r²SCAN with HSE06 band edges run on ordered Ga0.25Al0.75N (space group Pm), carbon-for-nitrogen substitution, Wyckoff site 1a, x = 0.39, y = 0, z = 1.0 finished: unpaired electron count at charge +2 = 3, unpaired electron count at charge +1 = 2, unpaired electron count at charge 0 = 1, unpaired electron count at charge -1 = 0.00
r²SCAN+rVV10 with HSE06 band edges run on Nb6LiCl19 (space group Pmma), niobium vacancy defect, 4j site at (0.19, 0.5, 0.28) (remark: further charges may be stable) finished: unpaired electron count at charge 0 = 1, unpaired electron count at charge -1 = 2
r²SCAN with HSE06 band edges run on SrBa2SeO6 (space group Fm-3m), nitrogen-for-oxygen substitution finished: unpaired electron count at charge +2 = 1, unpaired electron count at charge 0 = 1, unpaired electron count at charge -1 = 0.00
r²SCAN with HSE06 band edges run on LaV2O9I (space group Pbcm), oxygen vacancy defect, crystallographic site 4d, (x, y, z) = (0.48, 1.0, 0.25) finished: unpaired electron count at charge +2 = 0.00, unpaired electron count at charge +1 = 1, unpaired electron count at charge 0 = 0.00, unpaired electron count at charge -1 = 1
r²SCAN+rVV10 with HSE06 band edges run on 2H-molybdenum ditelluride, iodine-for-tellurium substitution finished: unpaired electron count at charge +1 = 0.00, unpaired electron count at charge 0 = 1
r²SCAN with HSE06 band edges run on Zn3CaO4 (space group Cm), calcium vacancy defect finished: unpaired electron count at charge +3 = 1, unpaired electron count at charge +2 = 0.00, unpaired electron count at charge +1 = 1, unpaired electron count at charge 0 = 0.00, unpaired electron count at charge -1 = 1, unpaired electron count at charge -2 = 0.00
r²SCAN with HSE06 band edges run on ZnYPO (space group R-3m), phosphorus vacancy defect finished: unpaired electron count at charge +1 = 0.00, unpaired electron count at charge -1 = 0.00, unpaired electron count at charge -2 = 1, unpaired electron count at charge -3 = 0.00
r²SCAN with HSE06 band edges run on MgSO4·H2O (space group C2/c), oxygen self-interstitial finished: unpaired electron count at charge +2 = 2, unpaired electron count at charge +1 = 1, unpaired electron count at charge 0 = 0.00, unpaired electron count at charge -1 = 1, unpaired electron count at charge -2 = 0.00
r²SCAN+rVV10 with HSE06 band edges run on K2GeAs2 (space group Ibam), germanium vacancy defect finished: unpaired electron count at charge +2 = 0.00, unpaired electron count at charge +1 = 1, unpaired electron count at charge 0 = 0.00
r²SCAN with HSE06 band edges run on rhombohedral LaGaO3 (space group R-3c), O vacancy finished: unpaired electron count at charge +2 = 0.00, unpaired electron count at charge +1 = 1, unpaired electron count at charge 0 = 0.00, unpaired electron count at charge -2 = 0.00
r²SCAN with HSE06 band edges run on Cu2ScGaO4 (space group P-3m1), interstitial H finished: unpaired electron count at charge +1 = 0.00, unpaired electron count at charge 0 = 1, unpaired electron count at charge -1 = 0.00
r²SCAN with HSE06 band edges run on antiperovskite BiCa3N, nitrogen vacancy defect (remark: further charges may be stable) finished: unpaired electron count at charge +2 = 1, unpaired electron count at charge +1 = 0.00
r²SCAN with HSE06 band edges run on Pb(OH)I (space group Pnma), N on O's site finished: unpaired electron count at charge +2 = 1, unpaired electron count at charge +1 = 0.00, unpaired electron count at charge 0 = 1, unpaired electron count at charge -1 = 0.00
r²SCAN+rVV10 with HSE06 band edges run on tungsten sulfoselenide (space group P-3m1), sulfur vacancy defect finished: unpaired electron count at charge 0 = 0.00, unpaired electron count at charge -1 = 1
r²SCAN with HSE06 band edges run on MoYB4 (space group Pbam), yttrium vacancy defect (remark: further charges may be stable) finished: unpaired electron count at charge -2 = 1, unpaired electron count at charge -3 = 0.00
r²SCAN with HSE06 band edges run on Nb3Sc11O24 (space group P1), scandium self-interstitial finished: unpaired electron count at charge +3 = 0.00, unpaired electron count at charge +2 = 1